Crystal & Space group & Case & Functional & Result & measured \\
\hline
B-type aluminium metaphosphate & P2$_1$/c & - & HSE & theoretical direct band gap 7.94 eV; theoretical E$_g$^SOC 7.94 eV & - \\
BaTeF$_6$ & C2/m & - & HSE & theoretical direct band gap 5.65 eV; theoretical E$_g$^SOC 5.23 eV; theoretical SOC-corrected minimum direct gap 5.23 eV & - \\
CsNaZnTe$_2$ & C2/c & - & HSE & theoretical direct band gap 2.74 eV; theoretical E$_g$^SOC 2.55 eV; theoretical SOC-corrected minimum direct gap 2.55 eV & - \\
SrZn$_3$Ti$_4$O$_{12}$ & Im$\bar{3}$ & - & r²SCAN & theoretical direct band gap 2.35 eV & - \\
strontium orthovanadate & R$\bar{3}$ & no spin & r2SCAN+rVV10 & theoretical direct band gap 4.27 eV & Sr3V2O8 (rhombohedral, R-3m): optical gap = 3.85 eV (fundamental absorption boundary, optical absorption) \\
Sr$_2$YbNbO$_6$ & P2$_1$/c & - & HSE & theoretical direct band gap 4.87 eV & - \\
CsRbSeO$_3$ & P$\bar{3}$m1 & - & r²SCAN & theoretical direct band gap 4.83 eV & - \\
RbAgTe & Pmma & - & HSE & theoretical direct band gap 1.93 eV; theoretical E$_g$^SOC 1.88 eV; theoretical SOC-corrected minimum direct gap 1.88 eV & - \\
SrSn$_2$Cl$_6$·5H$_2$O & C2/c & - & HSE & theoretical direct band gap 4.89 eV; theoretical E$_g$^SOC 4.74 eV; theoretical SOC-corrected minimum direct gap 4.81 eV & - \\
wurtzite aluminium antimonide & - & - & HSE & theoretical direct band gap 1.63 eV; theoretical E$_g$^SOC 1.40 eV & AlSb (phase not stated): band gap = 1.6 eV (indirect, conduction minimum at X); AlSb (zincblende, F-43m): smallest direct gap = 2.22 eV (298 K, electroreflectance) \\
silver(I) hexafluoroarsenate & P$\bar{3}$1c & - & HSE & theoretical direct band gap 4.46 eV; theoretical E$_g$^SOC 4.36 eV & - \\
C$_{10}$H$_8$Br$_2$CuN$_2$ & C2/c & - & HSE & theoretical direct band gap 2.90 eV & - \\